- TiO2 (P3121): DFT-PBEsol cell volume V 177.3 Å³, number of atoms in the cell 9
- hexagonal GdH$_3$O$_3$: DFT-PBE cell volume V (Z = 2) 129.1 Å³
- titanium tantalum vanadium oxide Ti$_2$TaVO$_8$ (Imm2, No. 44): DFT-HSE06 cell volume V (24 atoms) 256.0 Å³
- Pb$_4$S$_4$SnTe (R3m, No. 160): rev-vdW-DF2 cell volume V (hexagonal axes) 853.3 Å³, number of atoms in the cell 30, volume per atom 28.44 Å³